Experimentally, Lu2O3 (Ia-3) has a band gap of 5.5 eV. A-type Lu2O3 in P-3m1, trigonal was studied in HSE06, where its calculated band gap Eg equals 5.6 eV.